Simulation summary

Ba2ZnMoO6 in Fm-3m / r2SCAN / unit cell volume 533.6 Å³ / number of atoms in the cell 40
monoclinic ordered CrSe1.5S0.5 in Cm / r²SCAN+rVV10 (remark: doubtful: it relaxed to a cell whose proportions differ from the given one's by over 8%) / unit cell volume 472.5 Å³ / number of atoms in the cell 24 / volume per atom 19.69 Å³
triclinic As2 Ga5 In1 N4 in P1 / PET-OMat-S (machine-learned potential) / unit cell volume 189.1 Å³ / number of formula units Z 1 / volume per atom 15.76 Å³
orthorhombic P2 Si1 Zn1 in Pna21 / HSEsol / unit cell volume 299.2 Å³ / number of atoms in the cell 16
calcite-type VBO3 in R-3c / r²SCAN+U / unit cell volume (hexagonal axes) 270.0 Å³ / number of atoms in the cell 30
Ti2Mo2C3 in C2/m / HSE06 / unit cell volume 155.3 Å³ / number of atoms in the cell 14
B20 PdGa / PBEsol / unit cell volume (8 atoms) 116.2 Å³ / volume per atom 14.53 Å³
triclinic Al4 As2 Se3 in P1 / r²SCAN+rVV10 / unit cell volume 431.3 Å³ / number of formula units Z 2 / volume per atom 23.96 Å³
D022 VAl3 in I4/mmm / r²SCAN+rVV10 / unit cell volume 114.8 Å³ / number of atoms in the cell 8 / volume per atom 14.36 Å³
tetragonal Cr1 Ta8 in I4/mmm / r2SCAN / unit cell volume 314.3 Å³ / number of formula units Z 2
Zn2HgS2Se in P3m1 / PBEsol / unit cell volume 133.0 Å³ / number of atoms in the cell 6
monoclinic Al2 B1 N4 Sc1 in Pm / PBE / unit cell volume (Z = 1) 82.62 Å³
tetragonal Ag1 Ga4 Sn3 Sr2 in P-4m2 / r2SCAN / unit cell volume 250.1 Å³ / number of atoms in the cell 10
triclinic C18H4Cl4Sb4S4 in P-1 / r²SCAN+D3(BJ) / unit cell volume 587.3 Å³ / number of formula units Z 1
orthorhombic Cd1 S1 Se4 Zn4 in Imm2 / r²SCAN+rVV10 / unit cell volume 457.4 Å³ / number of formula units Z 2
tetragonal ordered Hg0.2Zn0.8Te in I-4 / PBEsol / unit cell volume 581.2 Å³ / number of atoms in the cell 20 / volume per atom 29.06 Å³
AlGaSe3 in Cc / rMS-RPBEl / unit cell volume 588.5 Å³ / number of atoms in the cell 20
Ca4Ga6O12S in I-43m / PBEsol / unit cell volume 783.8 Å³ / number of formula units Z 2 / volume per atom 17.04 Å³
matlockite-type GdOCl / PBEsol / unit cell volume (6 atoms) 101.2 Å³ / volume per atom 16.86 Å³
rhombohedral Rb1 S2 Sc1 in R-3m / MACE-MPA-0 (machine-learned potential) / unit cell volume (hexagonal axes) 295.9 Å³ / number of atoms in the cell 12 / volume per atom 24.66 Å³
orthorhombic ordered LaAs0.25P0.75 in Cmmm / r²SCAN+rVV10 / unit cell volume (16 atoms) 449.8 Å³ / volume per atom 28.11 Å³
PbSb2O6-type SrSb2O6 in P-31m / HSE06 / unit cell volume 130.6 Å³ / number of formula units Z 1
triclinic Br6 Ta1 Te2 in P-1 / r²SCAN+rVV10 / unit cell volume 585.9 Å³ / number of formula units Z 2
tetragonal Hg2 Mg1 S1 Te2 in I-4m2 / PET-MAD-S 1.6 (machine-learned potential) / unit cell volume 379.2 Å³ / number of atoms in the cell 12
tetragonal Ba2 Ir1 O4 in I4/mmm / PET-MAD-S 1.6 (machine-learned potential) / unit cell volume 214.5 Å³ / number of atoms in the cell 14 / volume per atom 15.32 Å³
TaSe4 in P4/mcc / PBEsol / unit cell volume (10 atoms) 220.8 Å³ / volume per atom 22.08 Å³
tetragonal F5 Ta1 in P4/n / optB88-vdW / unit cell volume (Z = 2) 161.6 Å³
monoclinic C3 Ti5 Zr1 in C2/m / r2SCAN / unit cell volume (36 atoms) 498.6 Å³
Ca2Zn2CuAl in Cmcm / r2SCAN / unit cell volume 461.4 Å³ / number of atoms in the cell 24
normal spinel Zn2SnO4 / r2SCAN / unit cell volume (Z = 8) 644.8 Å³
trigonal ordered WSe1.5Te0.5 in P-3m1 / rev-vdW-DF2 / unit cell volume (12 atoms) 261.1 Å³
trigonal Bi1 In1 Ni1 Pd3 in P3m1 / MACE-MPA-0 (machine-learned potential) / unit cell volume (Z = 1) 104.5 Å³